| Crystal | Theory | Remark | Total thermal conductivity at 600 K [W m⁻¹ K⁻¹] |
|---|---|---|---|
| Ca–Zr–La metallic glass (70 at.% Ca, 20 at.% Zr and 10 at.% La) | r²SCAN | a learned potential made the glass; the alloy has partly unmixed; some cells are partly ordered; this method failed its lab check | 11.2 |